Formula, Symmetry, Case, Theory, Remark, Result
Pnma Cd2GeAs4(001) on Pnna GeAsSe(001), -, -, r2SCAN+rVV10, -, ideal work of separation 0.30 J/m^2; shortest distance across the interface 3.37 angstrom; interface dipole barrier 0.00 eV
Cr2FeP3, Pnma, -, DFT-PBEsol, -, mean atomic volume 11.4 Å^3/atom
rock-salt InP, "Fm-3m, #225", +2.4% uniaxial strain along [110], DFT-HSE06, doubtful, strain energy per atom 2.780 meV atom⁻¹
(110)-oriented GaFe₅ surface, "Cmmm, #65", "outermost layer Fe, subsurface Fe, Fe, Fe and Fe and, on the other side, outermost layer Ga, subsurface Fe", DFT-r2SCAN, -, surface energy averaged over both terminations 2.33 J/m^2; mean tensile surface stress τ (in-plane average) 2.1 N/m
WMoNb₂V₂P₆, "R3, #146", -, DFT-HSE06, -, mean atomic volume 14.3 Å^3/atom
Be2GeSiP4, I-4, As on Si's site, DFT-HSE06, -, (+/0) thermodynamic transition level above the valence band edge 1.51 eV; (+/0) thermodynamic transition level below the conduction band edge 0.07 eV
CaHF, P-43m, -, HSE06+BSE, -, binding energy of the lowest zero-momentum exciton 1.582 eV; optical gap (lowest bright exciton) 3.470 eV; strong-absorption onset (α = 10 μm⁻¹) 3.322 eV; reflectance at 589 nm 8.586 %; optical constant n at 589 nm 1.829
Fe₃VSc₂, "P6₃/mmc, #194", -, DFT-r2SCAN, -, real part of the dielectric function at 633 nm -0.08; ε″(633 nm) 21
MgNi5Al4, P4/mmm, -, DFT-r2SCAN, -, ρλ product along the least favorable axis 10.2 ×10⁻¹⁶ Ω m²
ZnLiPO₄, "I-4, #82", -, PET-OMAD-S+D3(BJ) (machine-learned potential), -, lowest q = 0 optical phonon frequency ν_opt (minus sign if imaginary) 158.9 cm-1; average lattice thermal conductivity at 300 K 7.899 W/m·K; 300 K lattice thermal conductivity (LTC) transverse to the c axis 6.993 W/m·K; c-axis phonon thermal conductivity κph at T = 300 K 9.710 W/m·K; average lattice thermal conductivity of the isotopically pure crystal at 300 K 8.063 W/m·K
WCoPt, Imm2, -1% uniaxial strain along [010], PET-OMat-S (machine-learned potential), -, lowest q = 0 optical phonon frequency ν_opt (minus sign if imaginary) 114.0 cm-1
CaSr₂F₆, "Immm, #71", -, DFT-r2SCAN, -, √⟨u_a²⟩ of Sr at 298 K 0.080 angstrom; rms vibrational amplitude of Sr in the b direction at 298 K 0.080 angstrom; square root of the c-axis mean-square displacement (MSD) of Sr at 298 K 0.081 angstrom; √⟨u_a²⟩ of Ca at 298 K 0.089 angstrom; rms vibrational amplitude of Ca in the b direction at 298 K 0.085 angstrom; square root of the c-axis mean-square displacement (MSD) of Ca at 298 K 0.082 angstrom
NaAgB₂F₈, "R-3, #148", -, DFT-r2SCAN, -, Ag 4d orbital occupancy per atom 10; centre of gravity of the occupied Ag 4d states with respect to the top of the valence band -0.24 eV; B 2p orbital occupancy per atom 0.8; centre of gravity of the occupied B 2p states with respect to the top of the valence band -6.17 eV; F 2p orbital occupancy per atom 5.6; centre of gravity of the occupied F 2p states with respect to the top of the valence band -3.97 eV
a-Ge₈Sb₃₆Te₅₆ (at.%), -, -, r2SCAN with HSE06's shift, a learned potential made the glass, index of refraction (n) for 1550 nm light 5.142
PdLi₂I₆, "P-31m, #162", -, r2SCAN+rVV10 shifted to the HSE06 gap, -, calculated offset of the absorption onset above the band gap 0.15 eV; energy at which direct absorption first reaches 10 per micrometre 1.39 eV; direct optical absorption coefficient α at λ = 589 nm 43 per μm; limiting efficiency of a 0.5-micrometre-thick solar cell based on the direct absorption spectrum 28.9 %
WC-type NbN, "P-6m2, #187", -, PET-OMat-S (machine-learned potential), -, lowest q = 0 optical phonon frequency ν_opt (minus sign if imaginary) 519.2 cm-1
Na2CdSnS4, I-4, -, DFT-HSE06, -, mean atomic volume 27.1 Å^3/atom
LiMnInCl6, P42nm, -, r2SCAN+U, -, energy offset ΔE to the next same-spin valence band 0.00 eV
AuAlTe2, P42/m, interstitial H, DD-RSH-CAM, -, (+/0) thermodynamic transition level above the valence band edge 1.55 eV; (+/0) thermodynamic transition level below the conduction band edge 1.26 eV; (0/-) thermodynamic transition level above the valence band edge 1.56 eV; (0/-) thermodynamic transition level below the conduction band edge 1.25 eV
ZrAs₂O₇, "C2/c, #15", hole-type charge carriers, r2SCAN+SOC, -, "S (900 K, doping 1e+18 cm⁻³) 820 μV/K; S (900 K, doping 1e+19 cm⁻³) 622 μV/K; S (900 K, doping 1e+20 cm⁻³) 424 μV/K; S (900 K, doping 1e+21 cm⁻³) 229 μV/K"
VTi₃C₃N, "R3m, #160", -, DFT-HSE06, doubtful: it includes the strain energy of another functional's geometry, enthalpy of formation -1.15 eV per atom
PuBr3-type NdBr₃, -, -, r2SCAN+rVV10, -, mean on-site interatomic force constant (IFC) for Nd 124 N/m; mean on-site interatomic force constant (IFC) for Br 68 N/m
Rb₅SiO₅H, "C2/m, #12", conduction-band electrons, r2SCAN+SOC, -, "S (600 K, doping 1e+18 cm⁻³) -486 μV/K; S (600 K, doping 1e+19 cm⁻³) -291 μV/K; S (600 K, doping 1e+20 cm⁻³) -118 μV/K"
HfSrSb₂O₈, "P-3m1, #164", -, DFT-HSE06, -, calculated smallest valence-to-conduction band gap at the same k-point 4.094 eV; median optical excitation energy 9.646 eV